DFT results

| formula | symmetry | functional | remark | result |
|---|---|---|---|---|
| CoTeMoO<sub>6</sub> | P2<sub>1</sub>2<sub>1</sub>2, orthorhombic | HISS | not the ground state | magnetic moment 3.00 μB per formula unit |
| Sc<sub>3</sub>GdO<sub>6</sub> | Cm, monoclinic | DFT (PBE) | another spin order may be lower | net magnetisation per formula unit 7.0 μ_B |
| Zn<sub>3</sub>FeSc<sub>2</sub> | R-3m, rhombohedral | r2SCAN meta-GGA | - | net magnetisation 1.91 μB per formula unit |
| WOCl<sub>2</sub> | P4<sub>2</sub>/mcm, tetragonal | r2SCAN+U+rVV10 | the magnetic order is undecided | net magnetic moment 2.0 μB/formula unit |
| RuBaP | P4/nmm, tetragonal | r2SCAN meta-GGA | - | magnetic moment per formula unit 0.00 μB |
| Pd3Pb | I4/mmm | r2SCAN meta-GGA | - | net magnetisation per formula unit 0.00 μ_B |
| PbPt<sub>4</sub>Dy | F-43m, cubic | r2SCAN meta-GGA | 4f moments left out | net magnetic moment 0.00 μB/formula unit |
| W<sub>2</sub>TaH<sub>8</sub> | P4/mmm, tetragonal | r2SCAN meta-GGA | - | magnetic moment 0.00 μB per formula unit |
| NiTa2O6 | P42/mnm | B3LYP | in its own antiferromagnetic order | net magnetic moment 0.00 μB/formula unit |
| La<sub>2</sub>O<sub>2</sub>Te | I4/mmm, tetragonal | r2SCAN+D4 | - | total magnetic moment 0.00 μB per formula unit |
| Nb<sub>2</sub>SrO<sub>6</sub> | Pbcn, orthorhombic | r2SCAN+rVV10 | - | net magnetic moment 0.00 μB per formula unit |
| Cd<sub>2</sub>Rb<sub>2</sub>O<sub>3</sub> | P2<sub>1</sub>/c, monoclinic | r2SCAN meta-GGA | - | magnetic moment per formula unit 0.00 μB |
| BeGeCl<sub>4</sub> | P2<sub>1</sub>/m, monoclinic | vdW-DF-cx | - | total spin moment per formula unit 0.00 μB |
| PtPaSi | P-3m1, trigonal | r2SCAN meta-GGA | - | magnetic moment 0.00 μB per formula unit |
| Ni<sub>2</sub>O<sub>5</sub>S | I4<sub>1</sub>/amd, tetragonal | HSE06 hybrid DFT | the magnetic order is undecided | net magnetisation 0.00 μB per formula unit |
| AlV<sub>3</sub>N | Pm-3m, cubic | r2SCAN meta-GGA | - | net magnetic moment 0.00 μB per formula unit |
| Ni<sub>4</sub>Rh<sub>3</sub> | I4/mmm, tetragonal | DFT-LDA | - | magnetic moment per formula unit 2.27 μB |
| VFeCoGa | F-43m | N12 | other calculations of this phase find no net moment | total magnetic moment 0.98 μB per formula unit |
| Cu4TiS4 | P-43m | r2SCAN+rVV10 | - | total magnetic moment 0.00 μB/formula unit |
| Sb<sub>2</sub>B<sub>9</sub>N<sub>9</sub> | P321, trigonal | r2SCAN+rVV10 | - | magnetic moment 0.00 μB/formula unit |
| ThOS | R-3m | r2SCAN meta-GGA | - | magnetic moment per formula unit 0.00 μB |
| Mg2MnWO6 | #2 | r2SCAN+U | - | total magnetic moment 0.00 μB/formula unit |
| Ti<sub>5</sub>ZrSb<sub>2</sub> | P-4m2, tetragonal | DFT (PBEsol) | - | total spin moment 0.00 μB/formula unit |
| TaWMo2Co12 | P-6m2 | DFT (PBEsol) | another spin order may be lower | magnetic moment per formula unit 2.39 μB |
| InPtTiLi | F-43m, cubic | r2SCAN meta-GGA | - | net magnetic moment 0.00 μB per formula unit |
| Ba2Sr6Ni | Fm-3m | DFT (PBEsol) | - | magnetic moment per formula unit 0.00 μB |
| PrPtPdAl | P63mc | DFT (PBEsol) | another spin order may be lower | net magnetisation per formula unit 2.26 μ_B |
| La<sub>2</sub>CaH<sub>8</sub> | P-3m1, trigonal | r2SCAN meta-GGA | - | total magnetic moment 0.00 μB/formula unit |
| Na20Sr6P3 | P-3 | DFT (PBEsol) | - | total spin moment 0.00 μB per formula unit |
| Mg3Hf3Pd2 | P4/mmm | DFT (PBEsol) | - | magnetic moment 0.00 μB per formula unit |
| Pd<sub>9</sub>VZr<sub>2</sub> | P4/mmm, tetragonal | r2SCAN meta-GGA | - | net magnetic moment 0.00 μB per formula unit |
| VBa<sub>2</sub>S<sub>4</sub> | Pnma, orthorhombic | r2SCAN meta-GGA | the magnetic order is undecided | magnetic moment per formula unit 1.00 μB |